{"compound": "CsC8P", "space_group": "C2/m, #12", "method": "r2SCAN+rVV10", "cell volume (40 atoms) [Å³]": 693.2}
{"compound": "TiSi3O8", "space_group": "Fmm2, #42", "method": "SevenNet-l3i5 (machine-learned potential)", "cell volume (Z = 4) [Å³]": 943.2}
{"compound": "lithium iron(III) pyrophosphate", "space_group": "P2_1, #4", "method": "GGA-PBEsol", "cell volume [Å³]": 260.5, "number of formula units Z": 2}
{"compound": "AlIn2Sb3", "space_group": "P3m1, #156", "method": "PET-OMat-S (machine-learned potential)", "cell volume (6 atoms) [Å³]": 206.0, "volume per atom [Å³]": 34.33}
{"compound": "Li3Cu5O4", "space_group": "C2", "method": "MACE-MPA-0 (machine-learned potential)", "cell volume (Z = 2) [Å³]": 310.5}
{"compound": "PtCd8Hg7Se8S8", "space_group": "P1, #1", "method": "r2SCAN+rVV10", "cell volume [Å³]": 846.7, "number of atoms in the cell": 32, "volume per atom [Å³]": 26.46}
{"compound": "AgSr2Sb", "space_group": "R-3m, #166", "method": "PBEsol+D3(BJ)", "cell volume (hexagonal axes, Z = 3) [Å³]": 338.4}
{"compound": "AcB4O6N", "space_group": "Pmn21", "method": "r²SCAN", "cell volume [Å³]": 209.3, "number of formula units Z": 2}
{"compound": "Sn5GaSr", "space_group": "P3m1, #156", "method": "r²SCAN", "cell volume (Z = 10) [Å³]": 2265}
{"compound": "MnSnTeO6", "space_group": "P321", "method": "r2SCAN+U", "cell volume (27 atoms) [Å³]": 324.5}
{"compound": "C36H30N4", "space_group": "P-1, #2", "method": "LDA", "remark": "doubtful: the cell isn't fully relaxed", "cell volume (70 atoms) [Å³]": 620.1}
{"compound": "Tl4OCNCl3", "space_group": "P4mm, #99", "method": "r²SCAN", "cell volume [Å³]": 246.6, "number of formula units Z": 1}
{"compound": "Zr2AsPTeSe", "space_group": "Cm", "method": "LDA", "cell volume [Å³]": 241.6, "number of atoms in the cell": 12}
{"compound": "YBaLiSe3", "space_group": "P2_1/m, #11", "method": "r2SCAN+rVV10", "cell volume [Å³]": 329.2, "number of atoms in the cell": 12}
{"compound": "HfZr3Se8", "space_group": "P1", "method": "r²SCAN", "cell volume [Å³]": 278.6, "number of formula units Z": 1, "volume per atom [Å³]": 23.21}
{"compound": "niobium(IV) carbide", "space_group": "F-43m, #216", "method": "PET-MAD-S 1.6 (machine-learned potential)", "cell volume [Å³]": 113.0, "number of atoms in the cell": 8}
{"compound": "HgCN2", "space_group": "R-3m", "method": "GGA-PBEsol", "cell volume (hexagonal axes) [Å³]": 166.9, "number of atoms in the cell": 12}
{"compound": "InPt2Ba", "space_group": "R-3m, #166", "method": "GGA-PBEsol", "cell volume (hexagonal axes, Z = 3) [Å³]": 301.9}
{"compound": "Ga4PdSr", "space_group": "Cmcm, #63", "method": "r2SCAN+SOC", "cell volume (Z = 4) [Å³]": 470.0, "volume per atom [Å³]": 19.58}
{"compound": "PbCl2-type calcium fluoride", "method": "GGA-PBE", "cell volume [Å³]": 154.8, "number of atoms in the cell": 12}
{"compound": "W5TaHgY9O32", "space_group": "P2, #3", "method": "GGA-PBEsol", "cell volume [Å³]": 593.3, "number of atoms in the cell": 48}
{"compound": "Sn3S2Te4", "space_group": "P3m1, #156", "method": "r2SCAN+D3(BJ)", "cell volume (Z = 1) [Å³]": 262.4}
{"compound": "Co2NBr", "space_group": "P3m1, #156", "method": "GGA-PBE", "remark": "doubtful", "cell volume [Å³]": 58.67, "number of formula units Z": 1}
{"compound": "ordered Cd0.6Hg0.4Te", "space_group": "Imm2, #44", "method": "PET-OMAD-S (machine-learned potential)", "cell volume [Å³]": 688.3, "number of atoms in the cell": 20}
{"compound": "BiTl3S4", "space_group": "I4/mmm, #139", "method": "PET-MAD-S 1.6 (machine-learned potential)", "cell volume [Å³]": 410.7, "number of atoms in the cell": 16}
{"compound": "orthorhombic silicon disulfide", "method": "rVV10", "cell volume [Å³]": 292.3, "number of formula units Z": 4, "volume per atom [Å³]": 24.36}
{"compound": "InB3P4", "space_group": "P-4m2, #115", "method": "PET-OMAD-S (machine-learned potential)", "cell volume [Å³]": 114.1, "number of atoms in the cell": 8}
{"compound": "TiSi2O6", "space_group": "C2", "method": "rigid-ion Morse (force field)", "cell volume (Z = 2) [Å³]": 258.6}
{"compound": "CuCaO2", "space_group": "Cmmm, #65", "method": "r²SCAN", "cell volume (16 atoms) [Å³]": 187.5}
{"compound": "Sn9Ni8K14O32", "space_group": "P1, #1", "method": "r2SCAN+U", "cell volume (Z = 1) [Å³]": 851.1, "volume per atom [Å³]": 13.51}
{"compound": "Sr2SnZrO6", "space_group": "Amm2", "method": "rigid-ion Morse (force field)", "cell volume (Z = 2) [Å³]": 279.1}
{"compound": "Al4Co3Ag", "space_group": "P4/mmm, #123", "method": "r2SCAN+rVV10", "cell volume [Å³]": 99.06, "number of formula units Z": 1}